Computed values

K2Ga2As2O7 (Imm2) was studied in r²SCAN, where its electrons per atom (filled shells, As 4s) equals 1.3, its band centre from the valence band top (filled shells, As 4s) equals -6.97 eV, its electrons per atom (filled shells, As 4p) equals 1.8, its band centre from the valence band top (filled shells, As 4p) equals -3.68 eV, its electrons per atom (filled shells, O 2p) equals 5.0 and its band centre from the valence band top (filled shells, O 2p) equals -2.84 eV.

Within r²SCAN, La2GaSi3 (Imm2) is found to have a mean Bader basin volume (La) of 22.7 Å³, a mean Bader basin volume (Ga) of 21.0 Å³ and a mean Bader basin volume (Si) of 22.2 Å³.

C18H14FN3O2S2 (P-1) was studied in r2SCAN+rVV10, where its field gradient Vzz (F) equals 27.2 ×10²¹ V/m² and its field gradient's asymmetry (F) equals 0.19.

MnSnGeO6 (P42nm) was studied in r2SCAN+U, where its electron effective mass equals 0.82 m_e.

ZrSn3S6Te2 (P3m1) was studied in HSE06+D3(BJ), where its calculated band gap equals 0.00 eV.

Within r²SCAN, Sc2Ni3Rh3 (Pmmm) is found to have a resistivity times mean free path along worst axis of 12.2 ×10⁻¹⁶ Ω m² and a spin polarisation of current of -4 %.

GeSnO (P3m1) was studied in rVV10, where its formation energy equals -0.53 eV/atom.

Within r2SCAN+rVV10, NaTl2IrCl6 (Fm-3m) is found to have an electron density of states mass of 1.4 m_e, an effective density of conduction states at 300 K of 4.2e+19 per cm³, a distance to the next conduction band of 0.84 eV, a hole mass of 3.4 m_e, a hole density of states mass of 15 m_e and an effective density of valence states at 300 K of 1.4e+21 per cm³.

P-type carriers in MgZnS2 (R3m) was studied in HSE06 with spin–orbit coupling, where its highest power factor over relaxation time (with a coefficient of at least 100 microvolt per K, 300 K) equals 17 ×10¹⁰ W/(m K² s).

CsRbGeCl4 (I4mm) was studied in r2SCAN+rVV10, where its hole mass (in the ab plane) equals 0.15 m_e.

MnCu5 (C2/m) was studied in r²SCAN, where its formation energy equals 0.00 eV/atom.

Tb4PtGa12 (Im-3m) was studied in r²SCAN, where its plasma frequency equals 3.52 eV, its rms Fermi velocity equals 6.51 ×10⁵ m/s and its resistivity times mean free path equals 27.9 ×10⁻¹⁶ Ω m².

Hf2Mo2CN2 (Imm2) (lattice fixed to that of Hf2Nb2CN2) was studied in PET-OMat-S (machine-learned potential), where its lowest optical phonon at the zone centre (negative if imaginary) equals 63.55 cm⁻¹.

Within r²SCAN, La3Zn2In (P4/mmm) is found to have an interband ε2 (0.5 eV) of 46, an interband ε2 (0.75 eV) of 31, an interband ε2 (1 eV) of 31, an interband ε2 (1.25 eV) of 35, an interband ε2 (1.5 eV) of 30 and an interband ε2 (2 eV) of 22.

BaMn(CO3)2 (R-3) was studied in r2SCAN+U, where its gap slope with pressure equals -84.9 meV/GPa, its calculated gap slope with log volume equals 5.56 eV, its calculated least direct gap slope with log volume equals 5.55 eV, its log moment slope with log volume equals 0.04 and its hydrostatic bulk modulus equals 65.4 GPa.

Within PBEsol, BeCdHg2Te4 (I-4) is found to have a bulk modulus of 46 GPa.

Within r2SCAN+rVV10, C6H3Li2N3O7 (P21) is found to have a distance to the next valence band of 0.00 eV.

Within PBEsol, Ga5Al3Sb4As4 (Amm2) (-1.5% uniaxial deformation along [100]) (remark: without LO-TO splitting) is found to have a highest zone-center phonon of 346 cm-1.

P (R-3m) (pressure: 2 GPa) was studied in PET-OMat-S+D3(BJ) (machine-learned potential), where its lowest optical phonon at the zone centre (negative if imaginary) equals 66.05 cm⁻¹.

Within r²SCAN, Ca3Pd2Ga9 (Immm) is found to have a resistivity times mean free path along worst axis of 25.1 ×10⁻¹⁶ Ω m².

Within PBEsol, Sr2AlNbO6 (C2/m) (lattice fixed to that of Sr2TiNbO6) is found to have a shear modulus (Hill average) of 91.76 GPa, a Young's modulus (Hill average) of 226.2 GPa, a Poisson's ratio (Hill average) of 0.232, a longitudinal speed of sound in a polycrystal of 7.069 km/s and a transverse speed of sound in a polycrystal of 4.174 km/s.

C16H19FO (P21) was studied in r2SCAN+rVV10, where its hole mass (along [10−1]) equals 30 m_e.

Mg4V2O9 (P-3c1) was studied in r²SCAN, where its rms displacement at 298 K (Mg, c) equals 0.082 Å, its rms displacement at 298 K (Mg, perpendicular to c) equals 0.074 Å, its rms displacement at 298 K (V, c) equals 0.058 Å, its rms displacement at 298 K (V, perpendicular to c) equals 0.075 Å, its rms displacement at 298 K (O, c) equals 0.081 Å and its rms displacement at 298 K (O, perpendicular to c) equals 0.072 Å.

IrCuZn2 (I4/mmm) was studied in r²SCAN, where its reflectance (450 nm) equals 54 %, its reflectance (550 nm) equals 61 %, its reflectance (633 nm) equals 65 % and its reflectance (650 nm) equals 65 %.